{"compound": "FeV(PO4)2F2", "space_group": "P-1", "method": "r2SCAN+U", "max. phonon frequency [cm⁻¹]": 1248, "highest Γ-point LO phonon wavenumber [cm⁻¹]": 1232, "first moment of the normalized phonon density of states [cm⁻¹]": 468, "Debye temperature from the mean phonon frequency [K]": 898, "width of the widest forbidden frequency range between phonon bands [cm⁻¹]": 139, "E_ZPE [meV atom⁻¹]": 87.1}